Formula  Space group  Case  Theory  Remark  Result
Cl6LiNa2Pu  R3, #146  -  r2SCAN+U  -  volume 25.4 Å³ per atom
OsPS  P21/c, #14  holes  HSE06 + spin-orbit coupling  -  Seebeck coefficient at 300 K (doping 1e+18 per cm³) 640 μV/K; Seebeck coefficient at 300 K (doping 1e+19 per cm³) 445 μV/K; Seebeck coefficient at 300 K (doping 1e+20 per cm³) 269 μV/K; Seebeck coefficient at 300 K (doping 1e+21 per cm³) 121 μV/K
As2AuGe  C2/m, #12  -  DFT (r2SCAN)  -  density of states within about 0.2 eV of the Fermi level 0.317 states/eV per atom; mean Fermi velocity 9.253 10⁵ m/s
CaMgO7Si2Sr  P21, #4  -  DFT (r2SCAN)  -  rms displacement at 298 K (Mg, a) 0.089 Å; rms displacement at 298 K (Mg, b) 0.078 Å; rms displacement at 298 K (Mg, c) 0.078 Å; rms displacement at 298 K (Si, a) 0.072 Å; rms displacement at 298 K (Si, b) 0.078 Å; rms displacement at 298 K (Si, c) 0.075 Å
CuBe2CoO4  P63/mmc  -  r2SCAN+U  -  share of the heat-carrying phonons' scattering that is by four-phonon collisions at 300 K by the Boltzmann equation in r2SCAN+U 4.5 %
Sn4Sr3  Immm, #71  -  DFT (r2SCAN)  -  mean Bader basin volume (Sr) 22.6 Å³; mean Bader basin volume (Sn) 43.3 Å³
gittinsite (CaO7Si2Zr)  -  substitutional phosphorus impurity at the silicon site  hybrid DFT (HSE06)  -  transition level above valence band (+1/-1) 5.59 eV; transition level below conduction band (+1/-1) 1.00 eV; transition level above valence band (-1/-2) 6.30 eV; transition level below conduction band (-1/-2) 0.29 eV; transition level above valence band (-2/-3) 6.51 eV; transition level below conduction band (-2/-3) 0.08 eV
Pd4Co4Si3Ge  I4mm  -  PET-OMat-S (machine-learned potential)  -  shear modulus (Hill average) 55.95 GPa; Young's modulus (Hill average) 151.4 GPa; elastic constant C11 264.8 GPa; elastic constant C12 75.09 GPa; elastic constant C13 154.9 GPa; elastic constant C33 276.2 GPa
Ag2Ga5Zn4  C2/m, #12  -  DFT (r2SCAN)  -  width of hyperbolic range 0.00 eV; mean interband ε2 from 800 to 2500 nm 91
rhombohedral Ca3O5Si  -  interstitial hydrogen, Δμ at the growth limit of lowest defect ΔH_f  r2SCAN with HSE06 band edges  The perfect crystal gains by a distortion that a defect or a carrier set off in another calculation, so it is probably unstable at 0 K, and these numbers are for the undistorted form  formation energy with Fermi level at valence band top (charge +1) -1.37 eV; formation energy with Fermi level at valence band top (charge -1) 4.80 eV
beta-N4Si3  -  phosphorus–oxygen defect pair (P_Si–O_N)  hybrid DFT (HSE06)  the host may rearrange around O_N(0)  binding energy (positive if they attract) (between neutral defects) 3.98 eV
BaCaO6Ti2  I4mm, #107  -  hybrid DFT (HSE06)  -  calculated least direct gap 3.67 eV; calculated band gap with spin-orbit coupling 3.67 eV; density 4.91 g/cm³; energy above competing phases 40 meV/atom
kagome CoSn (10-10)/tetragonal Ba2ZnN2 (001) contact  -  -  r2SCAN+rVV10 with HSE06 band edges  this method failed a lab check: a barrier's change between two metals on one substrate  electron barrier 0.63 eV; hole barrier 0.55 eV
FeRhRuSn  F-43m, #216  -  DFT (r2SCAN)  -  states at the Fermi level 0.52 per eV per atom
PtRh3Sn  P-1, #2  -  DFT (r2SCAN)  -  states at the Fermi level per eV per atom of its element (Rh 4d) 1.13; states at the Fermi level per eV per atom of its element (Pt 5d) 0.91; states at the Fermi level per eV per atom of its element (Sn 5s) 0.073; states at the Fermi level per eV per atom of its element (Sn 5p) 0.13
AgAuBaIn  R3m, #160  -  DFT (r2SCAN)  -  field gradient Vzz (Ba) -9.23 ×10²¹ V/m²; field gradient's asymmetry (Ba) 0.00; quadrupole coupling size (Ba) 52.7 MHz; highest NQR line (Ba) 26.3 MHz; field gradient Vzz (Ag) 12.6 ×10²¹ V/m²; field gradient's asymmetry (Ag) 0.00
PdSi  Cmcm  -  WC  -  density of states within about 0.2 eV of the Fermi level 0.311 states/eV per atom; mean Fermi velocity 5.464 10⁵ m/s
AgMgO4V  I-4, #82  -  DFT (r2SCAN)  signs depend on the cell's orientation  piezoelectric strain coefficient (d14) -8.9 pC/N; piezoelectric strain coefficient (d15) 0.8 pC/N; piezoelectric strain coefficient (d31) 4.5 pC/N; piezoelectric strain coefficient (d36) -18.0 pC/N
Al2Fe3Si4  Cmcm, #63  -  B3LYP  -  calculated band gap 0.00 eV
CoGa4Mg  Pmma, #51  -  DFT (r2SCAN)  -  states at the Fermi level per eV per atom of its element (Co 3d) 0.38; states at the Fermi level per eV per atom of its element (Ga 4s) 0.027; states at the Fermi level per eV per atom of its element (Ga 4p) 0.16
C18H8O4  P21/c, #14  -  HSE06+D3  -  calculated smallest direct gap 3.435 eV; hole mass (harmonic mean over directions) 6.036 m_e
AgRu2  P63/mmc, #194  -  optB88-vdW  -  volume 15.3 Å³ per atom
NbSnZr  I4/mmm, #139  (110)-plane biaxial strain: +2%  MS0  -  density of states within about 0.2 eV of the Fermi level 0.556 states/eV per atom; energy relative to the unstrained cell 15.58 meV/atom; mean in-plane stress, positive in tension 5.977 GPa
CoAlIrO6  P-31c  -  r2SCAN+U  -  density 6.91 g/cm³